First-principles data

crystal  theory  remark  result
rhombohedral Ni3C(10-14) covered by cubic TaC(100)  r2SCAN+rVV10  -  work of separation 3.53 J/m²; shortest distance across 1.85 Å; contact potential -0.715 eV
rhombohedral LiTaO3(11-20) covered by face-centered cubic Au(111)  r2SCAN+rVV10  this method failed a lab check: work of separation  work of separation 0.657 J/m²
bilayer PbSb2S4  r2SCAN+rVV10  this method failed a lab check: work of separation  work of separation 0.286 J/m²
cubic ZrOS(100) covered by tetragonal SrTiN2(001)  r2SCAN+rVV10  -  work of separation 2.17 J/m²; shortest distance across 2.07 Å; interface dipole -1.58 eV
hexagonal MoS2(0001) covered by orthorhombic SrBi2Ta2O9(110)  r2SCAN+rVV10  -  work of separation 0.33 J/m²; shortest distance across 2.79 Å; interface dipole 0.16 eV
film of Ag(001) on molybdenum disilicide-type MoSi2(110)  r2SCAN+rVV10  -  work of separation 2.05 J/m²; work of adhesion (at most twice the metal's surface energy) 2.05 J/m²; contact angle 54 degrees; spacing 2.34 Å
hexagonal Co(10-10) covered by B2 NdCd(100)  r2SCAN+rVV10  -  work of separation 3.38 J/m²; shortest distance across 2.78 Å; contact potential -1.92 eV
Cmc21 Rb2Se3(110) on P63/mmc InSe(0001)  r2SCAN+rVV10  -  work of separation 0.21 J/m²; shortest distance across 3.28 Å; interface dipole -0.40 eV
Fm-3m ThO2(111) on R-3c CaCO3(0001)  r2SCAN+rVV10  -  work of separation 0.57 J/m²; shortest distance across 2.27 Å; interface dipole 0.39 eV
cubic PbTe(111) covered by hexagonal SrIn2P2(0001)  r2SCAN+rVV10  -  work of separation 0.78 J/m²; shortest distance across 2.80 Å
P-3m1 TiTe2(0001) on R-3 ZnPdF6(0001)  r2SCAN+rVV10  this method failed a lab check: work of separation  work of separation 0.594 J/m²
rhombohedral GeSb2Te4(0001) covered by tetragonal Si3Ge(112) [diamond structure (110)]  r2SCAN+rVV10  -  work of separation 0.587 J/m²; shortest distance across 2.56 Å; interface dipole 0.308 eV